Computed values

| Formula | Functional | Remark | Threshold shift [V] | Added thickness [Å] | Energy per cation from its crystalline oxide [eV] |
|---|---|---|---|---|---|
| amorphous SiO2/largely crystalline HfO2 with an oxide layer of 50% Ce and 50% Ge | DFT (r2SCAN) | a learned potential made the glass | -0.392 | 2.866 | 0.455 |
| amorphous SiO2/largely crystalline HfO2 with an oxide layer of 50% Eu and 50% Nb | DFT (r2SCAN) | a learned potential made the glass | -0.213 | 3.084 | -0.191 |
| amorphous SiO2/largely crystalline HfO2 with an oxide layer of 75% Pb and 25% Sr | DFT (r2SCAN) | a learned potential made the glass | -1.010 | 2.920 | -0.568 |
| amorphous SiO2/largely crystalline HfO2 with an oxide layer of Ba, at 10.9×10¹⁴ cations/cm² | DFT (r2SCAN) | a learned potential made the glass; this method failed its lab check | -1.905 | 4.693 | -1.167 |
| amorphous-SiO₂/mostly crystalline HfO₂ interface with an oxide layer of Y and Sc in a 75:25 ratio | DFT (r2SCAN) | a learned potential made the glass | -0.371 | 2.417 | 0.015 |